DFT results

When TeO3 in Pnma is calculated with r2SCAN meta-GGA, the electric field gradient (EFG) V_zz at tellurium nuclei is -1.87 ×10²¹ V/m² and the asymmetry parameter η of the Te EFG tensor is 0.32.
We ran r2SCAN meta-GGA on Ta3W4B2 in Cmmm and found that its ΔE_f is -0.43 eV/atom.
When Be migration by the interstitial mechanism in HfO2 (polar orthorhombic, charge +2) is calculated with r2SCAN meta-GGA (remark: this method missed its lab check), the migration barrier along [0 0 1] is 0.85 eV.
We ran r2SCAN meta-GGA on ZnGa2O4 in R-3 and found that its density ρ is 4.86 g cm⁻³, its energy relative to competing phases is 54 meV/atom and its energy of cohesion is 4.60 eV/atom. In experiments on ZnGa2O4 (Fd-3m), the density is 6.1544 g/cm³.
When hole carriers in ullmannite-type IrSbS is calculated with r²SCAN + spin-orbit coupling, the Seebeck coefficient S at T = 600 K and doping concentration 1e+18 cm⁻³ is 658 μV/K, the Seebeck coefficient S at T = 600 K and doping concentration 1e+19 cm⁻³ is 460 μV/K, the Seebeck coefficient S at T = 600 K and doping concentration 1e+20 cm⁻³ is 267 μV/K and the Seebeck coefficient S at T = 600 K and doping concentration 1e+21 cm⁻³ is 104 μV/K.
We ran DFT-LDA on HfNbMoS6 in R3 (remark: not the ground state) and found that its calculated bandgap is 0.00 eV.
When Rb2PaI6 in Fm-3m is calculated with r²SCAN+rVV10, the net magnetization is 0.00 μB/atom.
When Y3Rh2Ag in P4/mmm is calculated with MACE-MPA-0 (machine-learned potential), the lowest zone-center optical phonon frequency (negative if imaginary) is 57.23 1/cm.
We ran r²SCAN+rVV10 on Ca3PbCl8 in R-3m and found that its distance to the convex hull is 44 meV/atom, its energy of cohesion is 4.12 eV/atom, its density ρ is 3.02 g cm⁻³ and its spin-orbit-corrected formation energy per atom is -2.402 eV/atom.
We ran RPA@r²SCAN on Zr2CrAu in Fm-3m and found that its ΔE_f is -0.08 eV/atom.
We ran HSE06 hybrid DFT on the point defect F_O in BaCl2·H2O in Pnma and found that its trap level E_t − E_v (+1/−1) is 3.01 eV and its trap depth E_c − E_t (+1/−1) is 3.61 eV.
We ran r2SCAN meta-GGA on Mg2AlCr3O6(CO3)2 in R3 and found that its mean atomic volume is 9.6 Å³/atom.